DFT results

| compound | symmetry | functional | unit cell volume (hexagonal axes, 30 atoms) [Å³] |
|---|---|---|---|
| GaScO3 | R-3, rhombohedral | GGA-PBEsol | 317.9 |